Computed values

We ran DFT (r2SCAN) on rocksalt CsCl [Fm3̄m] and found that its electronic dielectric permittivity εel (r2SCAN meta-GGA) is 2.37. When CsCl (Pm-3m) is measured, the electronic permittivity is 2.62 (optical frequencies).